Sr2Ru3O10 [P-1], (001) surface, ending in half a plane of O over O and Sr; DFT-r2SCAN; mean surface excess energy per unit area 0.66 J m⁻²; average isotropic surface stress (positive = tensile) -1.0 N/m
β'-Mo9O26 (100) surface, terminated by MoO2 over O and MoO2 and, on the other side, terminated by O over MoO2; DFT-r2SCAN; mean surface excess energy per unit area 1.05 J m⁻²; average isotropic surface stress (positive = tensile) 0.0 N/m